crystal, symmetry, functional, remark, magnetic moment [μB per formula unit]
tetragonal NaAlSn₂P₄, "I4̄, #82", DFT-r2SCAN, -, 0.00
hexagonal BaZn₃O₄, "P6₅22, #179", DFT-r2SCAN, -, 0.00
CaRh3B2, P6/mmm, DFT-PBE, -, 0.00
hexagonal Hf₅Sb₄, "P6₃/mcm, #193", DFT-r2SCAN, -, 0.00
monoclinic LuHfNS₂, "P2₁/c, #14", DFT-HSE06, -, 0.00
Nb5BeSi2, I4/mcm, DFT-r2SCAN, -, 0.00
orthorhombic PtZn₃, "Pmmn, #59", DFT-r2SCAN, -, 0.00
tetragonal YMn₄Ni₅In₂, "P4/mbm, #127", DFT-PBE, another spin order may be lower, 14.82
rhombohedral Ti₂Co₃Mg₂, "R3m, #160", DFT-r2SCAN, another spin order may be lower, 3.88
orthorhombic RbNiNb₂O₇, "Pmc2₁, #26", DFT-r2SCAN, another spin order may be lower, 3.00
tetragonal RbMnP, "P4/nmm, #129", DFT-r2SCAN, doubtful; other calculations of this phase find no net moment, 2.33
orthorhombic CsKMoOF₅, "Imm2, #44", DFT-HSE06, another spin order may be lower, 1.00